CsRbPdCl4 (space group Pmmm) / r2SCAN+rVV10 shifted to the HSE06 gap / refractive index at long wavelengths: 1.69 / electronic permittivity: 2.86 / refractive index at 589 nm: 1.72 / birefringence at long wavelengths: 0.166 / birefringence at 589 nm: 0.193 / Abbe number: 27
P-3m1 MgCl2(0001) on Pna21 MgSiN2(100) / r2SCAN+rVV10 with HSE06 band edges / valence offset (film less substrate): -1.75 eV / conduction offset (film less substrate): -0.341 eV
(1-10)-oriented ZnV₃O₈ surface (space group P1, no. 1), O termination above O and V, from the bulk band edges / hybrid DFT (HSE06) / surface ionization energy: 8.04 eV
Sb2Te3 on In2Se3-down / r2SCAN+rVV10 / binding energy: 13.8 meV/Å² / spacing: 3.52 Å / interface dipole: -0.128 eV
Zn2Si2AsP3 (space group C2) / DFT (r2SCAN) / elastic constant (C46): 0.5 GPa
Hf₅In₂ (space group C2/m, no. 12) / DFT (r2SCAN) / mean Bader basin volume (Hf): 20.3 Å³ / mean Bader basin volume (In): 25.8 Å³
Ba4PdIn (space group P21/m) / DFT (r2SCAN) / mean Bader basin volume (Ba): 35.6 Å³ / mean Bader basin volume (Pd): 43.6 Å³ / mean Bader basin volume (In): 62.2 Å³
B2 MnHg / DFT (r2SCAN) / largest atomic moment: 4.25 μB / magnetisation: 0.00 T / size of the spin polarisation at Fermi level: 0.00 % / lead of parallel spins over the best other order: -55 meV per magnetic atom; vs experiment: ordered moment 3.9 μB (for Mn, neutron diffraction)
MnO (space group P6₃mc, no. 186), constrained to the CdO lattice / hybrid DFT (HSE06) / net magnetic moment: 2.50 μB/atom
La₆GeAs₂Se₃ (space group C2/m, no. 12) / r2SCAN+rVV10 / shear modulus: 41.0 GPa / Young's modulus: 103 GPa / Poisson ratio: 0.26 / density: 6.15 g/cm³ / hydrostatic bulk modulus: 70.8 GPa / universal anisotropy index: 1.3
AuSn2Sb (space group R3m) / r2SCAN+SOC / calculated band gap: 0.00 eV
Ba₃SrCl₄F₄ (space group P4mm, no. 99) / r2SCAN shifted to the HSE06 gap / refractive index at 589 nm (across c): 1.70 / refractive index at 589 nm (along c): 1.69
BiSbF8 (space group P21/m) / r2SCAN+rVV10 / hole density of states mass: 6.5 m_e / effective density of valence states at 300 K: 4.1e+20 per cm³ / distance to the next valence band: 0.70 eV
platinum diarsenide (110) [Pa-3] covered by platinum digermanide (110) [Pnnm] / r2SCAN+rVV10 with HSE06 band edges (remark: this method failed a lab check: a barrier's change between two metals on one substrate) / electron barrier: 0.292 eV
GaGe₂SbTe₆ (space group P1, no. 1) / strained cells' levels (r2SCAN, without spin-orbit coupling) / holes' deformation potential: 2.3 eV
rutile SnO2 (space group P42/mnm), In on Sn's site next to Zn on Sn's site / hybrid DFT (HSE06) (remark: the host may rearrange around In_Sn–Zn_Sn(0)) / net spin moment (charge 0): 1 μB
AgGaMo₂O₈ (space group P-3m1, no. 164) / DFT (r2SCAN) / field gradient Vzz (Ag): -6.67 ×10²¹ V/m² / field gradient's asymmetry (Ag): 0.00 / field gradient Vzz (Ga): -0.57 ×10²¹ V/m² / field gradient's asymmetry (Ga): 0.00 / quadrupole coupling size (Ga): 2.35 MHz / highest NQR line (Ga): 1.18 MHz
LuAg3Sb2S6 (space group R-3) / hybrid DFT (HSE06) / calculated band gap: 2.02 eV
Fd-3m MgAl2O4(100) on R-3m CuCrO2(1-102) / r2SCAN+rVV10 / work of separation: 1.26 J/m² / shortest distance across: 1.92 Å / interface dipole: 1.59 eV
TaF₅ (space group P2₁/c, no. 14) / r2SCAN+rVV10 / nearest neighbours (Ta–F): 1.86 Å
dicobalt boride (101) [I4/mcm] grown on AlGaN₂(010) [Pmc2₁] [wurtzite (10-10)] / r2SCAN+rVV10 (remark: this method failed a lab check: work of separation) / work of separation: 2.77 J/m²
LaHfGe3 (space group P63/mmc) / DFT (r2SCAN) / lattice constant a: 6.410 Å / lattice constant c: 6.150 Å
Ir2P (space group Fm-3m) / DFT (r2SCAN) / states at Fermi level with spin-orbit coupling: 0.30 per eV per atom / cohesive energy with spin-orbit coupling: 5.82 eV/atom
TiTa₃N₆ (space group C2, no. 5) / DFT (r2SCAN) / net magnetic moment: 0.00 μB/atom
ScMnAsO (space group P4/nmm, no. 129), (001) in-plane biaxial strain of +1%, no out-of-plane cell relaxation / DFT (r2SCAN) / lowest optical phonon at the zone centre (negative if imaginary): 31.77 cm⁻¹
AgIn₂Te₃At (space group Cm, no. 8) / r2SCAN+rVV10 / nearest neighbours (Ag–Te): 2.72 Å / nearest neighbours (In–Te): 2.78 Å / nearest neighbours (In–At): 2.85 Å
In₄Co₄BiSb₃ (space group P-43m, no. 215), uniaxial [110] strain of +2% / PET-OMat-S (machine-learned potential) / energy relative to the unstrained cell: 2.140 meV/atom / uniaxial stress, positive in tension: 1.686 GPa
Ca₃MnTa₃N₈ (space group R-3m, no. 166) / DFT (r2SCAN) / field gradient Vzz (Ca): -3.72 ×10²¹ V/m² / field gradient's asymmetry (Ca): 0.11 / quadrupole coupling size (Ca): 3.67 MHz / highest NQR line (Ca): 0.786 MHz / field gradient Vzz (Mn): -1.88 ×10²¹ V/m² / field gradient's asymmetry (Mn): 0.00
(10-1)-oriented CaBi₂RhO₆ surface (space group P2₁/c, no. 14), 2 O termination above O / DFT (r2SCAN) / tensile surface stress averaged over directions: 0.7 N/m
lanthanum zirconate (110) [Fd-3m] grown on XeIF₇(112) [I4/m] / r2SCAN+rVV10 / work of separation: 0.70 J/m² / shortest distance across: 1.88 Å / interface dipole: -0.74 eV
Li₂SnGeSe₄ (space group Cm, no. 8) / DFT (r2SCAN) (remark: doubtful) / hole mass (harmonic mean over directions): 0.490 m_e
La₃Rh₂Pt₂Ge₄ (space group Immm, no. 71) / DFT (r2SCAN) / shear modulus: 46.4 GPa / Young's modulus: 123 GPa / Poisson ratio: 0.33 / density: 9.44 g/cm³ / hydrostatic bulk modulus: 117 GPa / universal anisotropy index: 0.16